We ran r2SCAN on Li2Ba2BeSi5O14 (C2) and found that its volume of the unit cell (Z = 2) is 586.1 Å³ and its volume per atom is 12.21 Å³.
We ran LDA on orthorhombic Cu2GeSe2Te (No. 44) and found that its unit cell volume (12 atoms) is 266.1 Å³.
We ran r2SCAN+U on orthorhombic NaBiCo2F8 (No. 65) and found that its volume of the unit cell (24 atoms) is 334.1 Å³.
When cubic LiIn3 (No. 221) is calculated with PBEsol, the unit-cell volume (4 atoms) is 89.42 Å³ and the volume per atom is 22.36 Å³.
When AlZnSn (P63mc) is calculated with r2SCAN, the volume of the unit cell is 127.9 Å³ and the number of atoms in the cell is 6.
We ran r2SCAN on orthorhombic ordered RbCuS0.5Se0.5 (No. 38) and found that its unit cell volume is 378.2 Å³ and its number of atoms in the cell is 12.
When orthorhombic NaInSnS4 (No. 51) is calculated with r2SCAN, the cell volume is 338.1 Å³ and the number of formula units Z is 2.
When Y3Sn2Ge3 (Cmcm) is calculated with r2SCAN+rVV10, the conventional cell volume is 746.2 Å³ and the number of formula units Z is 4.
We ran r2SCAN+rVV10 on hexagonal FeI3 (iron(III) iodide) (No. 193) and found that its volume of the conventional unit cell is 277.9 Å³, its number of atoms in the cell is 8 and its volume per atom is 34.74 Å³.
We ran r2SCAN on tetragonal ordered HfCoSb0.5As0.5 (No. 122) and found that its cell volume V is 412.1 Å³, its number of atoms in the cell is 24 and its volume per atom is 17.17 Å³.
We ran BEEF-vdW on Heusler Pd2HfAl (Fm-3m) and found that its unit cell volume is 268.3 Å³, its number of formula units Z is 4 and its volume per atom is 16.77 Å³.
We ran r2SCAN+SOC on monoclinic LuPd2Au (No. 12) and found that its unit cell volume is 136.8 Å³, its number of atoms in the cell is 8 and its volume per atom is 17.10 Å³.
We ran PET-OMAD-S (machine-learned potential) on Ca6Mg3Ag2Au (Cmmm) and found that its cell volume V (Z = 2) is 639.6 Å³.
When monoclinic Cs4CdZnSn2 (No. 12) is calculated with MACE-MPA-0 (machine-learned potential) (remark: doubtful: it relaxed to a cell whose proportions differ from the given one's by over 8%), the cell volume V is 724.6 Å³ and the number of formula units Z is 2.
When hcp silver (No. 194) is calculated with PBE, the volume of the conventional unit cell is 35.73 Å³, the number of atoms in the cell is 2 and the volume per atom is 17.87 Å³.
When Mn4Pd3Ni (P4/mmm) is calculated with PBEsol, the volume of the conventional unit cell (Z = 1) is 110.1 Å³ and the volume per atom is 13.76 Å³.